First-principles data

Q: What does r²SCAN+rVV10 shifted to the HSE06 gap give for the vanadium molybdenum oxide V₂MoO₈ in Cm?
A: The refractive index at 589 nm at 10° to the c axis is 2.38, the refractive index n along [010] at λ = 589 nm is 2.54 and the real part of the refractive index at 589 nm with the electric field 10° off the a axis is 2.63.

Task: estimate the r²SCAN+rVV10 shifted to the HSE06 gap result for C8H6Br2Cu2N4 in P21/c.
Answer: refractive index at 589 nm at 45° to the c axis 1.92, refractive index n along [010] at λ = 589 nm 2.94 and real part of the refractive index at 589 nm with the electric field 21° off the a axis 3.25

Q: What does r²SCAN shifted to the HSE06 gap give for the potassium gallium tungsten oxide KGaW₂O₈ in P3̄m1?
A: The refractive index at 589 nm (E ⊥ c) is 1.80 and the index of refraction for c-polarized light (589 nm) is 1.85.